First-principles data

Ir4SiP (P4/mmm) by DFT (r2SCAN) → electron phonon coupling lambda 0.39, three lowest branches share of lambda 30 %, superconducting temperature 0.25 K, superconducting temperature anisotropic 0.47 K, superconducting temperature by McMillan's formula 0.29 K, superconducting temperature by Allen and Dynes formula 0.30 K
Cd3Be2S4Se (R3m) by hybrid DFT (HSE06) (remark: without LO-TO splitting) → top optical phonon 632 cm-1
Be2GeSiP4 (I-4) by DD-RSH-CAM with spin-orbit coupling → calculated band gap 1.65 eV
KNaTe (Pnma), Sb substituting for Te (Sb_Te) by r²SCAN+rVV10 with HSE06 band edges → zero phonon line (hole capture at charge -1) 1.47 eV, relaxation energy (hole capture at charge -1) 0.41 eV, mean phonon energy (hole capture at charge -1) 20 meV, lower bound on the Huang Rhys factor (hole capture at charge -1) 20.9, classical barrier to nonradiative capture (hole capture at charge -1) 0.67 eV, emission peak if radiative (hole capture at charge -1) 1.05 eV
HfCo4P2 (P4_2/mnm) by DFT (r2SCAN) → sizes of spin moments (with spin-orbit coupling, Co) 1.13 μB
Ca2Bi2O7 (Imma) by DFT (r2SCAN) → electron mass (along b) 0.29 m_e, electron mass (along c) 0.30 m_e, electron mass (along a) 0.33 m_e
CuAu-I ordered InGaAs2 (P-4m2), Si on In's site next to a vacancy of As, an ordered alloy by DFT (r2SCAN) (remark: the host may rearrange around Si_In–v_As(0)) → metastable transition level above valence band (+1/0) 0.13 eV
Ca2CuO3 (Immm), Mg substituting for Cu (Mg_Cu), sublattice concentration 1/5 by r²SCAN+D3(BJ)-ATM → density of states within about 0.4 eV of the Fermi level 0.124 states/eV per atom
V2NiSi2 (P4/mbm), lattice fixed to that of Ti2NiSi2 by hybrid DFT (HSE06) → calculated band gap 0.00 eV
Ba3OsSb2O6 (P-3m1) by PBEsol+SOC → density of states within about 0.4 eV of the Fermi level 0.355 states/eV per atom
Al2SeS (Cmme), (2+2) SL by hybrid DFT (HSE06) → calculated band gap 1.04 eV
CdInGeAsSeCl2 (P-3m1) by DFT (r2SCAN) → calculated band gap 1.29 eV
Mn2C (P6_3/mmc), lattice fixed to that of Mn2N by PET-OMat-S (machine-learned potential) → elastic constant C44 205.9 GPa, Poisson's ratio (Hill average) 0.202, longitudinal speed of sound in a polycrystal 8.616 km/s, transverse speed of sound in a polycrystal 5.263 km/s, elastic Debye temperature 839.1 K
NaBiWO4(SeO4) (I-4) by DFT (r2SCAN) → calculated least direct gap 4.20 eV, calculated band gap with spin-orbit coupling 3.40 eV
PdV47N24 (Cm) by DFT (r2SCAN) → bulk modulus 283 GPa
Cu on GaP(001) by DFT (r2SCAN) → interface energy 1.20 J/m²
Mg(NH3)(H5BN)2 (P2_1/c) by r²SCAN+rVV10 → hole density of states mass 7.3 m_e, effective density of valence states at 300 K 5e+20 per cm³, distance to the next valence band 0.00 eV
ThNbN3 (Cmcm) by hybrid DFT (HSE06) → calculated least direct gap 1.96 eV, calculated band gap with spin-orbit coupling 1.97 eV, calculated least direct gap with spin-orbit coupling 1.98 eV
alpha-Al2O3 (R-3c) by rVV10 → bulk modulus 229 GPa; vs expt.: bulk modulus 257 GPa (corundum, 298 K, isothermal, K' fixed at 4)
Mg16Cr3S19 (R3) by hybrid DFT (HSE06) → calculated least direct gap 1.80 eV
Sr2CaAsN (Imma) by derived from diffusion Monte Carlo on cohesion (with LDA's fixed nodes) and from the RPA on formation and cohesion (on r²SCAN's orbitals) → shortfall of the RPA's cohesive energy 0.11 eV per atom
Pd2AgSi4 (R-3m) by DFT (r2SCAN) → resistivity times mean free path along worst axis 29.3 ×10⁻¹⁶ Ω m²
Bi2Cu2HfO4S2 (I4/mmm) by r²SCAN shifted to the HSE06 gap with spin–orbit coupling → refractive index at long wavelengths 3.07, electronic permittivity 9.44, refractive index at 589 nm 3.95, birefringence at long wavelengths 0.033, birefringence at 589 nm 0.359, onset of direct absorption at 1 per μm 1.51 eV
Mg3WO6 (R-3), interstitial W by hybrid DFT (HSE06) (remark: further charges may be stable) → transition level above valence band (+1/0) 4.78 eV, transition level below conduction band (+1/0) 0.02 eV